Computed values

Formula & Symmetry & System & Method & Result \\
\hline
K$_2$NaZn$_4$InF$_{12}$ & Imm2 & - & HSE06 & calculated band gap including spin-orbit coupling 4.83 eV \\
Zr-Zn-Sn compound Zr$_8$ZnSn$_2$ & C2/m & - & r2SCAN & calculated band gap including spin-orbit coupling 0.00 eV \\
magnesium tin telluride MgSnTe$_2$ & R$\bar{3}$m & - & HSE06 & calculated band gap including spin-orbit coupling 0.00 eV \\
CuIn$_x$Al$_{1-x}$Te$_2$ (x = 0.5) & I$\bar{4}$2d & configurationally random alloy & HSE06 & calculated band gap including spin-orbit coupling 1.39 eV; calculated E$_g$ bowing factor 0.34 eV \\
Hf$_x$Zr$_{1-x}$Se$_3$ (x = 0.75) & P2$_1$/m & configurationally random alloy & HSE06 & calculated band gap including spin-orbit coupling 0.93 eV; calculated lowest direct bandgap 1.32 eV; calculated E$_g$ bowing factor -0.05 eV \\
Ba4SbIBr2 & P2/m & - & HSE06 & calculated band gap including spin-orbit coupling 0.00 eV \\
AgBiPtTe3 & Pnma & - & HSE06 & calculated band gap including spin-orbit coupling 0.00 eV \\
(Lu$_x$Sc$_{1-x}$)$_2$Si$_2$O$_7$ (x = 0.25) & C2/m & configurationally random alloy & HSE06 & calculated band gap including spin-orbit coupling 6.37 eV; calculated lowest direct bandgap 6.64 eV; calculated E$_g$ bowing factor 1.18 eV; bowing parameter with spin-orbit coupling 1.44 eV \\